First-principles data

Calculations on monoclinic MoCuSi2 [Cm] with r2SCAN meta-GGA yield an E_f of -0.32 eV atom⁻¹. Calculations on tetragonal Rh2CuInB [P4/mmm] with r2SCAN meta-GGA yield an avg. Bader charge (Rh) of -0.42 e, an avg. Bader charge (Cu) of 0.20 e, an avg. Bader charge (In) of 0.75 e and an avg. Bader charge (B) of -0.12 e. Calculations on monoclinic AgPtBr2F4 [C2/m] with r2SCAN meta-GGA yield a bandwidth of hyperbolic dispersion of 1.14 eV and an absorptive part ε_2 of the interband dielectric function averaged from 800 to 2500 nm of 1.9. Calculations on orthorhombic RbNa2Sn2I7 [Imm2] with r2SCAN+rVV10 yield a distance between the nearest tin and iodine atoms of 3.02 Å, a distance between the nearest sodium and iodine atoms of 3.14 Å and a distance between the nearest rubidium and iodine atoms of 4.01 Å. With rVV10, we obtain for monoclinic Mn2GeCl6 [C2/m] (spin spiral with a rotation angle of 90°) a magnetization M of 0.00 μ_B/atom. Calculations on hexagonal CaPtZn [P-62m] with r2SCAN meta-GGA yield an unscreened Drude plasma frequency ħω_p of 4.43 eV, a lowest bare plasma energy over all polarisations of 4.34 eV, a lowest plasmon energy of 8.03 eV, a plasmonic quality factor −ε_1/ε_2 at 633 nm of 0.62, a solar absorptance of an opaque sample of 38 % and a T_vis of a 10 nm film of 32 %. With r2SCAN meta-GGA, we obtain for orthorhombic FeRhAu [Cmcm] an imaginary part of the interband dielectric function at 0.5 eV of 82, an imaginary part of the interband dielectric function at 0.75 eV of 47, an imaginary part of the interband dielectric function at 1 eV of 42, an imaginary part of the interband dielectric function at 1.25 eV of 39, an imaginary part of the interband dielectric function at 1.5 eV of 32 and an imaginary part of the interband dielectric function at 2 eV of 24. Calculations on hexagonal UCoSn(10-10) [P-62m] (12.0 Å thin film) with DFT (PBEsol) yield a magnetization M of 0.68 μ_B/atom. Calculations on orthorhombic BaSnF4 [Amm2] with r2SCAN meta-GGA yield a stiffness matrix element C44 of 20.7 GPa, a stiffness matrix element C55 of 16.3 GPa and a stiffness matrix element C66 of 16.4 GPa. Calculations on tetragonal Ta2VPt [P4_2/mmc] with r2SCAN meta-GGA yield a partial DOS of Ta 5d states at E_F per eV and Ta atom of 0.61, a partial DOS of V 3d states at E_F per eV and V atom of 1.02 and a partial DOS of Pt 5d states at E_F per eV and Pt atom of 0.28. With r2SCAN meta-GGA, we obtain for ZrCuSiAs-type LaMnAsO a K_0 of 73 GPa. Calculations on monoclinic RhPtZn4 [C2/m] with r2SCAN meta-GGA yield a bandwidth of hyperbolic dispersion of 0.00 eV and an absorptive part ε_2 of the interband dielectric function averaged from 800 to 2500 nm of 19. With r2SCAN meta-GGA, we obtain for hexagonal YPt2In(10-16) [P6_3/mmc] a work function φ of 3.56 eV. With B3LYP, we obtain for Ni3Sn-type LaAl3 [P63/mmc] a mean atomic volume of 23.2 Å^3/atom. With HSE06 hybrid DFT, we obtain for zinc-blende ZnTe (strained +1.5% in shear between [001] and [110]) a computed minimum direct energy gap of 2.194 eV. As measured, unstrained ZnTe (cubic, F-43m) has a band gap of 2.2 eV (298 K). Calculations on HfZr2NbO8 [I4/mmm] with AM05 (remark: doubtful: it includes the strain energy of another functional's geometry) yield an E_f of -3.20 eV atom⁻¹.